DFT results

Formula & Space group & Case & Theory & Remark & Result \\
\hline
ZrSiO$_4$ & I4$_1$/amd & F replacing O adjacent to La replacing Zr (F$_\text{O}$–La$_\text{Zr}$) & DFT-HSE06 & F_O–La_Zr(-2) has rearranged away from the named sites; the host may rearrange around F_O–La_Zr(-2); the host may rearrange around F_O(-1) & pair binding energy (F$_\text{O}^{-}$ + La$_\text{Zr}^{-}$ -> (F$_\text{O}$–La$_\text{Zr}$)$^{2-}$, positive = bound) 0.02 eV \\
4H-SiC & - & B replacing C adjacent to Sc replacing Si (B$_\text{C}$–Sc$_\text{Si}$) & DFT-HSE06 & B_C–Sc_Si(+3) can rearrange into a lower defect; B_C–Sc_Si(+3) has rearranged away from the named sites; B_C–Sc_Si can rearrange into a lower defect & pair binding energy (B$_\text{C}^{+}$ + Sc$_\text{Si}^{0}$ + 2 h⁺ -> (B$_\text{C}$–Sc$_\text{Si}$)$^{3+}$, positive = bound) 1.92 eV \\
c-BN & - & Be replacing B adjacent to O replacing N (Be$_\text{B}$–O$_\text{N}$) & DFT-HSE06 & - & pair binding energy (Be$_\text{B}^{-}$ + O$_\text{N}^{+}$ -> (Be$_\text{B}$–O$_\text{N}$)$^{0}$, positive = bound) 1.54 eV \\
A-type La$_2$O$_3$ & - & O vacancy adjacent to an O vacancy (V$_\text{O}$–V$_\text{O}$) & DFT-HSE06 & - & pair binding energy (neutral pair from neutral constituents, positive = bound) -0.37 eV \\
zinc-blende ZnSe & F-43m & Al on Zn's site next to interstitial H & DFT-HSE06 & - & pair binding energy (Al$_\text{Zn}^{+}$ + H$_\text{i}^{+}$ -> (Al$_\text{Zn}$–H$_\text{i}$)$^{2+}$, positive = bound) -0.49 eV; pair binding energy (Al$_\text{Zn}^{+}$ + H$_\text{i}^{-}$ -> (Al$_\text{Zn}$–H$_\text{i}$)$^{0}$, positive = bound) 1.05 eV \\
anatase TiO2 & I41/amd & F on O's site next to a vacancy of O & DFT-HSE06 & - & pair binding energy (F$_\text{O}^{+}$ + V$_\text{O}^{2+}$ -> (F$_\text{O}$–V$_\text{O}$)$^{3+}$, positive = bound) -0.12 eV \\
diamond cubic Si & - & substitutional Ag adjacent to H in an interstitial position (Ag$_\text{Si}$–H$_\text{i}$) & DFT-HSE06 & - & pair binding energy (Ag$_\text{Si}^{0}$ + H$_\text{i}^{+}$ -> (Ag$_\text{Si}$–H$_\text{i}$)$^{+}$, positive = bound) 0.91 eV; pair binding energy (Ag$_\text{Si}^{-}$ + H$_\text{i}^{+}$ -> (Ag$_\text{Si}$–H$_\text{i}$)$^{0}$, positive = bound) 1.50 eV; pair binding energy (Ag$_\text{Si}^{0}$ + H$_\text{i}^{-}$ -> (Ag$_\text{Si}$–H$_\text{i}$)$^{-}$, positive = bound) 1.56 eV \\
bixbyite In$_2$O$_3$ & Ia$\bar{3}$ & Si replacing In adjacent to an In vacancy (Si$_\text{In}$–V$_\text{In}$) & DFT-HSE06 & the host may rearrange around Si_In–v_In(+3); v_In(+2) can rearrange into a lower defect; the host may rearrange around v_In(+2) & pair binding energy (Si$_\text{In}^{+}$ + V$_\text{In}^{2+}$ -> (Si$_\text{In}$–V$_\text{In}$)$^{3+}$, positive = bound) 0.83 eV \\
ZnGaInO$_4$ & P2/m & antisite Zn on the Ga sublattice adjacent to a Ga vacancy (Zn$_\text{Ga}$–V$_\text{Ga}$), ordered alloy structure & DFT-HSE06 & v_Ga(-2) can rearrange into a lower defect; v_Ga can rearrange into a lower defect & pair binding energy (Zn$_\text{Ga}^{-}$ + V$_\text{Ga}^{2-}$ -> (Zn$_\text{Ga}$–V$_\text{Ga}$)$^{3-}$, positive = bound) -0.45 eV \\
monoclinic HfO2 & P21/c & La on Hf's site next to Zr on Hf's site & PBE0 & the host may rearrange around La_Hf(+1) & pair binding energy (La$_\text{Hf}^{+}$ + Zr$_\text{Hf}^{0}$ -> (La$_\text{Hf}$–Zr$_\text{Hf}$)$^{+}$, positive = bound) -0.02 eV \\
wurtzite BeO & P63mc & B on Be's site next to interstitial H & PBE0 & - & pair binding energy (B$_\text{Be}^{+}$ + H$_\text{i}^{+}$ -> (B$_\text{Be}$–H$_\text{i}$)$^{2+}$, positive = bound) -0.68 eV; pair binding energy (B$_\text{Be}^{+}$ + H$_\text{i}^{-}$ -> (B$_\text{Be}$–H$_\text{i}$)$^{0}$, positive = bound) 1.31 eV; pair binding energy (B$_\text{Be}^{-}$ + H$_\text{i}^{-}$ -> (B$_\text{Be}$–H$_\text{i}$)$^{2-}$, positive = bound) 0.96 eV \\
HfZrO4 & Pc & La on Hf's site next to W on Hf's site, an ordered alloy & DFT-HSE06 & - & pair binding energy (La$_\text{Hf}^{0}$ + W$_\text{Hf}^{2+}$ -> (La$_\text{Hf}$–W$_\text{Hf}$)$^{2+}$, positive = bound) 0.25 eV; pair binding energy (La$_\text{Hf}^{-}$ + W$_\text{Hf}^{2+}$ -> (La$_\text{Hf}$–W$_\text{Hf}$)$^{+}$, positive = bound) 0.51 eV; pair binding energy (La$_\text{Hf}^{-}$ + W$_\text{Hf}^{+}$ -> (La$_\text{Hf}$–W$_\text{Hf}$)$^{0}$, positive = bound) 0.32 eV; pair binding energy (La$_\text{Hf}^{-}$ + W$_\text{Hf}^{0}$ -> (La$_\text{Hf}$–W$_\text{Hf}$)$^{-}$, positive = bound) 0.06 eV; pair binding energy (La$_\text{Hf}^{-}$ + W$_\text{Hf}^{-}$ -> (La$_\text{Hf}$–W$_\text{Hf}$)$^{2-}$, positive = bound) 0.00 eV \\
hexagonal GaN & - & Mg replacing Ga adjacent to Mn replacing Ga (Mg$_\text{Ga}$–Mn$_\text{Ga}$) & DFT-r2SCAN & - & pair binding energy (Mg$_\text{Ga}^{-}$ + Mn$_\text{Ga}^{2+}$ -> (Mg$_\text{Ga}$–Mn$_\text{Ga}$)$^{+}$, positive = bound) 1.02 eV; pair binding energy (Mg$_\text{Ga}^{-}$ + Mn$_\text{Ga}^{+}$ -> (Mg$_\text{Ga}$–Mn$_\text{Ga}$)$^{0}$, positive = bound) 0.61 eV; pair binding energy (Mg$_\text{Ga}^{-}$ + Mn$_\text{Ga}^{0}$ -> (Mg$_\text{Ga}$–Mn$_\text{Ga}$)$^{-}$, positive = bound) 0.17 eV; pair binding energy (Mg$_\text{Ga}^{-}$ + Mn$_\text{Ga}^{-}$ -> (Mg$_\text{Ga}$–Mn$_\text{Ga}$)$^{2-}$, positive = bound) -0.47 eV \\
monoclinic ZrO$_2$ & P2$_1$/c & Cl replacing O adjacent to a native O interstitial (Cl$_\text{O}$–O$_\text{i}$) & PBE0 & Cl_O–O_i(+5) has rearranged away from the named sites; the host may rearrange around Cl_O–O_i(+5); Cl_O–O_i(+5) may not be converged; the host may rearrange around Cl_O(+3) & pair binding energy (Cl$_\text{O}^{3+}$ + O$_\text{i}^{2+}$ -> (Cl$_\text{O}$–O$_\text{i}$)$^{5+}$, positive = bound) 0.03 eV \\
rhombohedral AlLaO$_3$ & R$\bar{3}$c & Hf replacing Al adjacent to Si replacing Al (Hf$_\text{Al}$–Si$_\text{Al}$) & PBE0 & - & pair binding energy (Hf$_\text{Al}^{+}$ + Si$_\text{Al}^{+}$ -> (Hf$_\text{Al}$–Si$_\text{Al}$)$^{2+}$, positive = bound) -0.03 eV \\
monoclinic Ga$_2$O$_3$ & - & Be replacing Ga adjacent to a Ga vacancy (Be$_\text{Ga}$–V$_\text{Ga}$) & DFT-HSE06 & Be_Ga–v_Ga(+1) can rearrange into a lower defect; a lower state of Be_Ga–v_Ga(+1) may be missing; Be_Ga–v_Ga can rearrange into a lower defect; v_Ga(+2) can rearrange into a lower defect; the host may rearrange around v_Ga(+2); v_Ga can rearrange into a lower defect & pair binding energy (Fermi level at the host's own trapped hole's level, positive = bound) 0.22 eV \\
cubic Y2O3 & Ia-3 & Ge on Y's site next to N on O's site & DFT-HSE06 & some electrons of Ge_Y–N_O(-3) may be the host's own; some electrons of Ge_Y(-3) may be the host's own & pair binding energy (Fermi level at the conduction band minimum, positive = bound) -0.26 eV \\
zincite (ZnO) & - & Mg replacing Zn adjacent to H in an interstitial position (Mg$_\text{Zn}$–H$_\text{i}$) & PBE0 & - & pair binding energy (Mg$_\text{Zn}^{0}$ + H$_\text{i}^{+}$ -> (Mg$_\text{Zn}$–H$_\text{i}$)$^{+}$, positive = bound) 0.00 eV \\
alpha-quartz SiO2 & P3221 & Zr on Si's site next to interstitial Li & DFT-HSE06 & the host may rearrange around Zr_Si–Li_i(-1); the host may rearrange around Li_i(-1) & pair binding energy (Zr$_\text{Si}^{0}$ + Li$_\text{i}^{-}$ -> (Zr$_\text{Si}$–Li$_\text{i}$)$^{-}$, positive = bound) 1.19 eV \\
hafnon (HfSiO$_4$) & - & O vacancy adjacent to an O vacancy (V$_\text{O}$–V$_\text{O}$) & DFT-r2SCAN & - & pair binding energy (V$_\text{O}^{2+}$ + V$_\text{O}^{2+}$ -> (V$_\text{O}$–V$_\text{O}$)$^{4+}$, positive = bound) 0.94 eV; pair binding energy (V$_\text{O}^{0}$ + V$_\text{O}^{2+}$ -> (V$_\text{O}$–V$_\text{O}$)$^{2+}$, positive = bound) 1.05 eV; pair binding energy (V$_\text{O}^{0}$ + V$_\text{O}^{+}$ -> (V$_\text{O}$–V$_\text{O}$)$^{+}$, positive = bound) 1.19 eV; pair binding energy (V$_\text{O}^{0}$ + V$_\text{O}^{0}$ -> (V$_\text{O}$–V$_\text{O}$)$^{0}$, positive = bound) 0.20 eV; pair binding energy (V$_\text{O}^{2-}$ + V$_\text{O}^{0}$ -> (V$_\text{O}$–V$_\text{O}$)$^{2-}$, positive = bound) 0.65 eV; pair binding energy (V$_\text{O}^{2-}$ + V$_\text{O}^{-}$ -> (V$_\text{O}$–V$_\text{O}$)$^{3-}$, positive = bound) 0.48 eV \\
MgO & Fm-3m & vacancy of Mg next to a vacancy of Mg & DFT-HSE06 & the host may rearrange around v_Mg–v_Mg(+1); a lower state of v_Mg–v_Mg(+1) may be missing & pair binding energy (Fermi level at the valence band maximum, positive = bound) 0.86 eV \\
zinc-blende GaAs & F-43m & Sn on Ga's site next to a vacancy of As & DFT-HSE06 & Sn_Ga–v_As(-1) can rearrange into a lower defect; Sn_Ga–v_As can rearrange into a lower defect; v_As can rearrange into a lower defect & pair binding energy (Sn$_\text{Ga}^{+}$ + V$_\text{As}^{-}$ + e⁻ -> (Sn$_\text{Ga}$–V$_\text{As}$)$^{-}$, positive = bound) 1.43 eV \\
2H-WS$_2$ & - & N replacing S adjacent to a S vacancy (N$_\text{S}$–V$_\text{S}$) & DFT-r2SCAN & - & pair binding energy (N$_\text{S}^{0}$ + V$_\text{S}^{0}$ -> (N$_\text{S}$–V$_\text{S}$)$^{0}$, positive = bound) 0.27 eV; pair binding energy (N$_\text{S}^{-}$ + V$_\text{S}^{0}$ -> (N$_\text{S}$–V$_\text{S}$)$^{-}$, positive = bound) 0.08 eV \\
2H-AlN & - & C replacing N adjacent to Ti replacing Al (C$_\text{N}$–Ti$_\text{Al}$) & DFT-HSE06 & C_N–Ti_Al(+4) may not be converged & pair binding energy (C$_\text{N}^{3+}$ + Ti$_\text{Al}^{+}$ -> (C$_\text{N}$–Ti$_\text{Al}$)$^{4+}$, positive = bound) -0.82 eV \\
ZnTe & F-43m & P on Te's site next to interstitial H & DFT-HSE06 & - & pair binding energy (P$_\text{Te}^{-}$ + H$_\text{i}^{+}$ -> (P$_\text{Te}$–H$_\text{i}$)$^{0}$, positive = bound) 1.32 eV; pair binding energy (P$_\text{Te}^{-}$ + H$_\text{i}^{-}$ -> (P$_\text{Te}$–H$_\text{i}$)$^{2-}$, positive = bound) -0.28 eV \\
C & Fd$\bar{3}$m & substitutional Mg adjacent to a native C interstitial (Mg$_\text{C}$–C$_\text{i}$) & DFT-r2SCAN & - & pair binding energy (Mg$_\text{C}^{-}$ + C$_\text{i}^{0}$ -> (Mg$_\text{C}$–C$_\text{i}$)$^{-}$, positive = bound) 3.91 eV; pair binding energy (Mg$_\text{C}^{2-}$ + C$_\text{i}^{0}$ -> (Mg$_\text{C}$–C$_\text{i}$)$^{2-}$, positive = bound) 2.45 eV \\
zinc-blende CdTe & - & Cl replacing Te adjacent to a Te vacancy (Cl$_\text{Te}$–V$_\text{Te}$) & DFT-HSE06 & the host may rearrange around Cl_Te–v_Te(-1) & pair binding energy (Fermi level at the conduction band minimum, positive = bound) 0.50 eV \\
beta-Si$_3$N$_4$ & - & C replacing Si adjacent to Ti replacing Si (C$_\text{Si}$–Ti$_\text{Si}$) & PBE0 & some electrons of C_Si–Ti_Si(-4) may be the host's own; C_Si–Ti_Si(-4) may not be converged & pair binding energy (C$_\text{Si}^{2-}$ + Ti$_\text{Si}^{2-}$ -> (C$_\text{Si}$–Ti$_\text{Si}$)$^{4-}$, positive = bound) -0.15 eV \\